| compound | symmetry | functional | result |
|---|---|---|---|
| SrRhCoAs2 | I-4m2 | PET-OMat-S (machine-learned potential) | volume of the conventional unit cell 194.2 Å³; number of atoms in the cell 10 |
| Ag4SeTe | Pc | PBEsol | unit cell volume 248.0 Å³; number of atoms in the cell 12 |
| C5Si7 | P31m, trigonal | LDA | cell volume (Z = 1) 137.1 Å³; volume per atom 11.42 Å³ |
| Y2GaAlO6 | R3 | PBEsol | cell volume (hexagonal axes) 345.6 Å³; number of atoms in the cell 30 |